DFT results

When HoAu2Si2 in I4/mmm, No. 139 is calculated with r2SCAN meta-GGA (remark: 4f moments left out), the total magnetic moment is 0.00 μB per formula unit.
When PtGeTe in Pca21 is calculated with r2SCAN meta-GGA, the total magnetic moment is 0.00 μB/formula unit.
When Ru$_2$Ga$_2$Cu$_3$CaO$_{12}$ in #12 is calculated with r2SCAN meta-GGA, the net moment per formula unit is 3.0 μB.
When V2Fe3CoGa2 in R3m is calculated with DFT (PBEsol) (remark: another spin order may be lower), the total magnetic moment per formula unit is 0.92 μB.
We ran r2SCAN meta-GGA on Tl$_2$Ge$_4$O$_9$ in #176 and found that its total magnetic moment per formula unit is 0.00 μB.
When AlCo$_3$WZr$_2$Ge$_2$ in #6 is calculated with HSE03 (remark: another spin order may be lower), the total spin moment per formula unit is 3.91 μB.
We ran r2SCAN meta-GGA on MnAs2 in Pnnm and found that its total magnetic moment is 0.00 μB/formula unit.
We ran r2SCAN meta-GGA on Ir5Ge7 in I4mm and found that its magnetic moment is 0.00 μB/formula unit.
When Sc4Hf3O12 in P-1 is calculated with r2SCAN meta-GGA, the magnetic moment is 0.00 μB/formula unit.
When kalsilite-type FeKSiO$_4$ is calculated with r²SCAN+U, the total magnetic moment is 0.00 μB per formula unit.
When BeFe$_5$ in #65 is calculated with r2SCAN meta-GGA, the total spin moment is 12.59 μB per formula unit.
When InMg$_2$NaTe$_4$ in #31 is calculated with r²SCAN+rVV10, the net moment per formula unit is 0.00 μB.
We ran DFT-LDA on VMg$_4$N$_4$ in #215 (remark: another spin order may be lower) and found that its total magnetic moment per formula unit is 1.0 μB.
When A15 IrNb$_3$ is calculated with SCAN, the magnetic moment is 0.00 μB per formula unit.
When MoFe$_6$O$_{12}$ in #1 is calculated with PBE+U, the magnetic moment is 0.00 μB/formula unit.
When YGaTe3 in Cmc21 is calculated with rev-vdW-DF2, the net moment is 0.00 μB/formula unit.
When GaPtSc in #62 is calculated with r²SCAN+rVV10, the magnetic moment per formula unit is 0.00 μB.
We ran DFT (PBEsol) on Zr3TiFe2As3 in Amm2 (remark: another spin order may be lower) and found that its total spin moment per formula unit is 2.69 μB.
We ran r²SCAN+rVV10 on Ga$_2$Ru$_3$Mn in #164 (remark: another spin order may be lower) and found that its total magnetic moment is 2.37 μB/formula unit.
When Ir$_3$CoC in #123 is calculated with DFT-LDA (remark: another spin order may be lower), the magnetic moment is 1.72 μB per formula unit.
When ScZnAl2 in P4/mmm is calculated with r2SCAN meta-GGA, the total spin moment is 0.00 μB per formula unit.
We ran r2SCAN meta-GGA on Fe5B2Si in I4/mcm and found that its total magnetic moment per formula unit is 11.24 μB.
We ran r2SCAN meta-GGA on Pt$_2$Ir$_3$Mn$_2$ in #139 and found that its magnetic moment is 0.00 μB per formula unit.
When AgIn2AsS2 in P-4m2 is calculated with r2SCAN meta-GGA, the net magnetic moment is 0.00 μB/formula unit.